First-principles data

Calculations on tetragonal Mo5Si3 (I4/mcm) with PBE yield a cell volume (Z = 4) of 461.4 Å³.

Calculations on cubic K2HgTe (Fm-3m, No. 225) with r2SCAN+rVV10 yield a cell volume (16 atoms) of 550.6 Å³ and a volume per atom of 34.41 Å³.

With EAM (force field), we obtain for monoclinic Au (C2/m, No. 12) (remark: doubtful) a cell volume (6 atoms) of 102.1 Å³.

Calculations on LaCd2SbO6 (R3) with r2SCAN yield a cell volume (hexagonal axes) of 423.3 Å³, a number of formula units Z of 3 and a volume per atom of 14.11 Å³.

Calculations on Ti3Ni3Rh (P63/m) with r2SCAN yield a cell volume (14 atoms) of 185.9 Å³.

Calculations on tetragonal RhNiAl2 (P4/mmm, No. 123) with LDA yield a cell volume of 48.66 Å³ and a number of formula units Z of 1.

Calculations on CsCl-type RuSc with PBEsol yield a cell volume of 31.80 Å³ and a number of atoms in the cell of 2.

Calculations on GeSi2O6 (C2/c) with r2SCAN yield a cell volume of 461.2 Å³ and a number of atoms in the cell of 36.

With r2SCAN+rVV10, we obtain for triclinic Ag5Hf2F13 (P1, No. 1) a cell volume (Z = 1) of 266.8 Å³.

Calculations on monoclinic Y2ZnF8 (P21/c, No. 14) with r2SCAN yield a cell volume of 271.3 Å³ and a number of formula units Z of 2.

Calculations on tetragonal Sc5Ir4Pt (P4/mmm, No. 123) with r2SCAN yield a cell volume (10 atoms) of 168.0 Å³ and a volume per atom of 16.80 Å³.

With PET-OMAD-S (machine-learned potential), we obtain for CsBr (R3m) a cell volume (hexagonal axes) of 552.9 Å³ and a number of atoms in the cell of 12.